Computed values

DFT-r2SCAN gives Co<sub>2</sub>ScSi<sub>2</sub>Zr (P-62m) a cell volume V of 269.6 Å³, a number of atoms in the cell of 18 and a volume per atom of 14.98 Å³.

DFT-r2SCAN predicts that Al<sub>5</sub>B<sub>16</sub>Ti<sub>2</sub>V (P6/mmm) has a cell volume V (24 atoms) of 200.4 Å³.

DFT-PBEsol gives NbNiSi (P4/nmm) a cell volume V (Z = 2) of 79.92 Å³.

DFT-r2SCAN gives Ti2CuIn (I4/mmm) a cell volume V (16 atoms) of 266.1 Å³.

DFT-r2SCAN gives Au<sub>3</sub>La<sub>4</sub>Pd (Pmm2) a cell volume V of 217.7 Å³ and a number of formula units Z of 1.

HSEsol predicts that NNbTi (P4/nmm) has a cell volume V (6 atoms) of 74.04 Å³ and a volume per atom of 12.34 Å³.

DFT-HSE06 predicts that AlSc<sub>2</sub> (P6<sub>3</sub>/mmc) has a cell volume V (6 atoms) of 128.0 Å³.

DFT-PBEsol gives CsLiNb2Se6 (R32) a cell volume V (hexagonal axes) of 729.8 Å³ and a number of formula units Z of 3.